First-principles data

| compound | symmetry | system | method | longest center-to-vertex distance in the Y coordination polyhedron [Å] | average lateral strain [%] |
|---|---|---|---|---|---|
| YLuAu6 | Pmm2, orthorhombic | +1.5% [001] uniaxial strain | r²SCAN | 3.062 | -0.601 |